{"formula": "B5 Eu3 Nd3 O15", "sg": "P63mc", "xc": "a learned potential, quasi-harmonic to first order, at constant pressure, on a structure that the potential relaxed and DFT didn't", "MLIP-predicted specific heat at constant pressure at room temperature [J/(mol K)]": 447}
{"formula": "La1 Nb1 O6 Ti1", "sg": "P3", "xc": "PET-OMat, quasi-harmonic to first order, at constant pressure (on a structure that the potential relaxed and DFT didn't)", "MLIP-predicted specific heat at constant pressure at room temperature [J/(mol K)]": 176.4}
{"formula": "Nb1 P2", "sg": "C2/m", "xc": "a learned potential, quasi-harmonic to first order, at constant pressure, on a structure that the potential relaxed and DFT didn't", "MLIP-predicted specific heat at constant pressure at room temperature [J/(mol K)]": 63.6}
{"formula": "Al4 Cu2 Mo1", "sg": "I4/mmm", "xc": "a learned potential, quasi-harmonic to first order, at constant pressure, on a structure that the potential relaxed and DFT didn't", "MLIP-predicted specific heat at constant pressure at room temperature [J/(mol K)]": 159.6}